C5H9FN2O3 [P212121] by r2SCAN+rVV10 => field gradient Vzz (F) 27.9 ×10²¹ V/m², field gradient's asymmetry (F) 0.04
Hf3Mo2Ga3 [P6_3/mcm] by DFT-r2SCAN => field gradient Vzz (Hf) -12.6 ×10²¹ V/m², field gradient's asymmetry (Hf) 0.42, quadrupole coupling size (Hf) 1025 MHz, highest NQR line (Hf) 216 MHz, field gradient Vzz (Mo) -7.62 ×10²¹ V/m², field gradient's asymmetry (Mo) 0.00
LiCa2AcSe4 [P2/m] by r2SCAN+rVV10 => field gradient Vzz (Li) 0.023 ×10²¹ V/m², field gradient's asymmetry (Li) 0.09, quadrupole coupling size (Li) 0.022 MHz, highest NQR line (Li) 0.011 MHz, field gradient Vzz (Ac) -10.9 ×10²¹ V/m², field gradient's asymmetry (Ac) 0.21
Hf4CoPt [I422] by DFT-r2SCAN => field gradient Vzz (Co) -3.26 ×10²¹ V/m², field gradient's asymmetry (Co) 0.11
Sn5AsP4 [Immm] by DFT-r2SCAN => field gradient Vzz (As) -2.06 ×10²¹ V/m², field gradient's asymmetry (As) 0.65, quadrupole coupling size (As) 15.5 MHz, highest NQR line (As) 8.27 MHz
TaNb14Sb [P4/mmm] by DFT-r2SCAN => field gradient Vzz (Ta) -4.96 ×10²¹ V/m², field gradient's asymmetry (Ta) 0.00, quadrupole coupling size (Ta) 380 MHz, highest NQR line (Ta) 81.5 MHz, field gradient Vzz (Sb) -0.49 ×10²¹ V/m², field gradient's asymmetry (Sb) 0.00
Ti2Fe2Pt2GaAl [P-4m2] by DFT-r2SCAN => field gradient Vzz (Fe) -0.91 ×10²¹ V/m², field gradient's asymmetry (Fe) 0.03, field gradient Vzz (Ga) -0.27 ×10²¹ V/m², field gradient's asymmetry (Ga) 0.80, quadrupole coupling size (Ga) 1.12 MHz, highest NQR line (Ga) 0.617 MHz
RbCu4Cl7 [Pmn2_1] by r2SCAN+U+rVV10 => field gradient Vzz (Rb) -0.78 ×10²¹ V/m², field gradient's asymmetry (Rb) 0.75, quadrupole coupling size (Rb) 2.52 MHz, highest NQR line (Rb) 1.37 MHz
RaSbO2Cl [Cmcm] by DFT-r2SCAN => field gradient Vzz (O) 7.02 ×10²¹ V/m², field gradient's asymmetry (O) 0.66, quadrupole coupling size (O) 4.34 MHz, highest NQR line (O) 1.22 MHz, field gradient Vzz (Cl) -0.63 ×10²¹ V/m², field gradient's asymmetry (Cl) 0.37
Li2Pb9(P4O13)2(P2O7)2 [P-1] by DFT-r2SCAN => field gradient Vzz (Li) 0.116 ×10²¹ V/m², field gradient's asymmetry (Li) 0.62, quadrupole coupling size (Li) 0.112 MHz, highest NQR line (Li) 0.060 MHz
GdHIF [R-3m] by r2SCAN+rVV10 => field gradient Vzz (F) 1.34 ×10²¹ V/m², field gradient's asymmetry (F) 0.00
P4O7S [P-1] by r2SCAN+rVV10 => field gradient Vzz (S) 17.4 ×10²¹ V/m², field gradient's asymmetry (S) 0.11, quadrupole coupling size (S) 29.2 MHz, highest NQR line (S) 14.6 MHz